{"formula": "Li8N2Se", "sg": "I4_1md, no. 109", "case": "lithium-site iron (Fe_Li), site 4a at 0 0 0.42", "xc": "r2SCAN with HSE06 band edges", "trap level Et − Ev (3+/2+) [eV]": 0.41, "trap depth Ec − Et (3+/2+) [eV]": 2.59, "trap level Et − Ev (2+/1+) [eV]": 0.84, "trap depth Ec − Et (2+/1+) [eV]": 2.16, "trap level Et − Ev (1+/0) [eV]": 1.62, "donor ionization energy (1+/0) [eV]": 1.38}
{"formula": "Cs2F6PbSr", "sg": "Fm-3m, no. 225", "xc": "r2SCAN shifted to the HSE06 gap with spin–orbit coupling", "refractive index extrapolated to infinite wavelength": 1.58, "high-frequency dielectric constant": 2.48, "refractive index at 589 nm": 1.59, "Abbe no.": 44, "direct absorption edge (α = 1 μm⁻¹) [eV]": 5.69, "calculated optical absorption onset relative to Eg [eV]": 0.06}
{"formula": "Ag3Pt2Sc4", "sg": "P-3m1, no. 164", "xc": "DFT (r2SCAN)", "unscreened Drude plasma frequency ħω_p [eV]": 3.36, "minimum unscreened plasma energy over polarizations [eV]": 2.57, "first (lowest) plasmon energy [eV]": 11.79, "plasmonic quality factor −ε1/ε2 at 633 nm": 0.73, "total solar absorptance of an opaque surface [%]": 39, "visible light transmittance of a 10 nm film [%]": 45}
{"formula": "AgCs5Sb2", "sg": "R-3m, no. 166", "xc": "r2SCAN+rVV10", "number of 5p electrons per cesium atom in filled states": 6.0, "mean energy of the filled cesium 5p states measured from the valence band edge [eV]": -9.99, "number of 4d electrons per silver atom in filled states": 9.9, "mean energy of the filled silver 4d states measured from the valence band edge [eV]": -4.12, "number of 5s electrons per antimony atom in filled states": 1.8, "mean energy of the filled antimony 5s states measured from the valence band edge [eV]": -7.76}